Calculated properties

Calculations on SiC (P4_2/mnm) with GAM yield a lowest zone-center optical phonon frequency (negative if imaginary) of 159.2 cm⁻¹.
With GGA-PBEsol, we obtain for CaPbF6 (Fm-3m) (at p = 6 GPa) a lowest zone-center optical phonon frequency (negative if imaginary) of -94.51 cm⁻¹, a mean electronic dielectric constant ε∞ of 2.111, an orientationally averaged refractive index in the long-wavelength limit of 1.453 and an extraordinary minus ordinary refractive index of 0.000.
With LDA, we obtain for α-Sb2Te3 (+1.6% strain along the [1-100] axis, no transverse cell relaxation) a lowest zone-center optical phonon frequency (negative if imaginary) of 50.22 cm⁻¹.
Calculations on RbCdP (P4/nmm) with PET-OMat-S+D3(BJ) (machine-learned potential) yield a lowest zone-center optical phonon frequency (negative if imaginary) of 73.06 cm⁻¹, a direction-averaged lattice contribution to the thermal conductivity at 300 K of 2.760 W/(m·K), a phonon thermal conductivity perpendicular to the c-axis at 300 K of 3.420 W/(m·K), a lattice thermal conductivity parallel to c (300 K) of 1.441 W/(m·K) and an isotropic average of the lattice thermal conductivity tensor at 300 K in the absence of isotopic disorder of 2.803 W/(m·K).
With MACE-MPA-0 (machine-learned potential), we obtain for ZnCdO2 (P4/mmm) a lowest zone-center optical phonon frequency (negative if imaginary) of -99.31 cm⁻¹.
Calculations on Zr4S7Te (R3m) (at the lattice parameters of Sn4S7Te) with HSE06 yield a lowest zone-center optical phonon frequency (negative if imaginary) of 56.96 cm⁻¹.
Calculations on Ga2Al3O8 (C2/m) with GGA-PBEsol yield a lowest zone-center optical phonon frequency (negative if imaginary) of 155.3 cm⁻¹.
With rVV10, we obtain for Hf4SSe7 (P3m1) a lowest zone-center optical phonon frequency (negative if imaginary) of 14.76 cm⁻¹.
Calculations on Cr4Zn2CO (P-3m1) with GGA-PBEsol (remark: not the ground state; doubtful) yield a lowest zone-center optical phonon frequency (negative if imaginary) of 87.32 cm⁻¹.
With GGA-PBEsol, we obtain for MgTi2Rh3 (P4/mmm) a lowest zone-center optical phonon frequency (negative if imaginary) of 102.2 cm⁻¹, a basal-plane ρe-ph at 300 K of 34.27 uOhm cm, a phonon-limited resistivity along the c axis at 300 K of 111.4 uOhm cm, a λ of 0.562 and a mean free path le of conduction electrons at 300 K of 6.258 nm.
With GGA-PBEsol, we obtain for RuPdInGa (Pmmm) a lowest zone-center optical phonon frequency (negative if imaginary) of 87.78 cm⁻¹, a λ of 0.437 and a mean free path le of conduction electrons at 300 K of 9.735 nm.
Calculations on InAlSe2 (P-1) with PET-MAD-S 1.6 (machine-learned potential) yield a lowest zone-center optical phonon frequency (negative if imaginary) of 27.59 cm⁻¹.
Calculations on Ta4FeCo (I422) (under +1.5% shear between [110] and [001]) with SevenNet-0 (machine-learned potential) yield a lowest zone-center optical phonon frequency (negative if imaginary) of 81.13 cm⁻¹.
With GGA-PBEsol, we obtain for AgZn2GaO4 (I-42m) a lowest zone-center optical phonon frequency (negative if imaginary) of 56.13 cm⁻¹.
Calculations on Hf2Ru (P4/mmm) with HSE06 yield a lowest zone-center optical phonon frequency (negative if imaginary) of 67.65 cm⁻¹.
With r²SCAN, we obtain for Ba2AgSbO6 (I4/m) a lowest zone-center optical phonon frequency (negative if imaginary) of 92.38 cm⁻¹.